Computed values

K$_3$Mn$_2$SnBr$_9$ (P-3m1) / HSE / max abs(m) in Mn atomic spheres 4.50 Bohr magnetons
GeSi$_2$O$_6$ (C2/c) / r²SCAN / energy above hull (E$_{hull}$) 42 meV atom⁻¹ / E$_{coh}$ 5.94 eV/atom / D$_{calc}$ 2.97 g/cc
Cu$_2$MnCr$_3$S$_8$ (Pmna) / r²SCAN / compression modulus 96 GPa
Pbcn CaNb$_2$O$_6$ (100) on top of Cm AlGa$_3$N$_4$ (010) [wurtzite (11-20)] / r2SCAN+rVV10 / ideal work of separation 1.25 J m⁻² / closest atomic contact across the interface 1.86 Å / interface dipole -3.70 eV
Hf$_2$NiGe$_2$ (C2/m) / r²SCAN / formation enthalpy -0.73 eV/atom
YInSe$_2$ (R-3m) / r²SCAN / formation enthalpy -1.51 eV/atom
Y$_4$O$_4$S$_3$ (Amm2) / r²SCAN / Fröhlich polaron constant α of conduction electrons 1.78 / polaron binding energy for electrons 88 meV / m*$_{pol}$ (electron) 0.64 m₀ / hole Fröhlich parameter α$_h$ 2.27 / polaron binding energy E$_p$ (holes) 110 meV / h⁺ polaron eff. mass 1.6 m₀
ordered SrGa$_{0.5}$Al$_{0.5}$ (P2$_1$/m) / r²SCAN / compression modulus 31 GPa